Simulation summary

Q: What does r2SCAN+rVV10 give for SnSe monolayer/Td-MoTe2?
A: The unrelaxed W_sep is 0.374 J/m^2, the interfacial spacing is 3.103 angstrom, the WF of the contact is 4.782 eV and the vacuum level change (sheet-covered minus bare surface) is -0.122 eV.

Q: What does r2SCAN+rVV10 give for MoS2 monolayer/Hf(0001) (remark: the sheet didn't stay whole)?
A: The unrelaxed W_sep is 3.31 J/m^2, the interfacial spacing is 1.77 angstrom, the WF of the contact is 4.57 eV and the vacuum level change (sheet-covered minus bare surface) is 0.370 eV.